First-principles data

| Crystal | Space group | Functional | Square of the largest thickness-shear coupling factor k [%] | max. e31,f (clamped film) [C/m2] | Maximum harvesting FOM (e_31,f)²/(ε_0ε_r) [GPa] |
|---|---|---|---|---|---|
| BeSnAsP | Cc | r2SCAN meta-GGA | 0.1 | 0.09 | 0.1 |
| GaCd2AgSe4 | No. 121 | r²SCAN+rVV10 and r²SCAN | 3.1 | 0.27 | 0.8 |
| AlSrON | No. 29 | r2SCAN meta-GGA | 4.3 | 0.80 | 5.1 |
| SrCaHf2O6 | Pmc21 | r2SCAN meta-GGA | 0.3 | 0.30 | 0.39 |
| ε-gallium telluride | No. 187 | r²SCAN+rVV10 and r²SCAN | 0.4 | 0.15 | 0.2 |
| YAB (YAl3(BO3)4) | R32 | r2SCAN meta-GGA | 11.2 | 1.57 | 27.7 |
| Al5As3Se3 | No. 25 | r2SCAN meta-GGA | 1.1 | 0.16 | 0.33 |
| AgZnPS4 | Pna21 | r2SCAN meta-GGA | 1.2 | 0.21 | 0.6 |
| AlPt2Zr2Sb | No. 122 | r2SCAN meta-GGA | 0.4 | 0.23 | 0.3 |
| Ga2BaAs2O7 | No. 155 | r2SCAN meta-GGA | 1.5 | 0.34 | 1.1 |
| Bi7O5F11 | No. 5 | r2SCAN meta-GGA | 0.6 | 0.52 | 0.7 |
| Ag2BaGeSe2S2 | No. 5 | r²SCAN+rVV10 and r²SCAN | 0.7 | 0.24 | 0.49 |
| V5Tl3O14 | No. 157 | r2SCAN meta-GGA | 9.7 | 0.48 | 1.2 |
| BaTi2O5 (barium dititanate) | No. 5 | r2SCAN meta-GGA | 2.3 | 0.66 | 1.7 |
| Mg3Te2Se | No. 9 | r²SCAN+rVV10 and r²SCAN | 2.4 | 0.19 | 0.6 |
| HoHSe | No. 187 | r2SCAN meta-GGA | 1.3 | 0.41 | 1.4 |
| HfOSe | P213 | r2SCAN meta-GGA | 1.5 | 0.44 | 1.3 |
| Zn2HgS3 | No. 43 | r2SCAN meta-GGA | 2.6 | 0.33 | 1.0 |
| La3Ga5HfO14 | P321 | r2SCAN meta-GGA | 0.9 | 0.50 | 1.5 |
| SnGaCuSe4 | No. 82 | r²SCAN+rVV10 and r²SCAN | 1.0 | 0.18 | 0.32 |
| GaPO4 (gallium phosphate) | No. 20 | r2SCAN meta-GGA | 5.0 | 0.33 | 2.5 |
| ZnMgGeO4 | No. 91 | r2SCAN meta-GGA | 0.0 | 0.03 | 0.01 |
| stannite copper magnesium tin sulfide | - | r2SCAN meta-GGA | 2.4 | 0.28 | 0.9 |
| Ag2CdI4 (silver cadmium iodide) | No. 121 | r²SCAN+rVV10 and r²SCAN | 10.4 | 0.25 | 1.0 |
| In3AlAs4 | P-43m | r²SCAN+rVV10 and r²SCAN | 0.0 | 0.05 | 0 |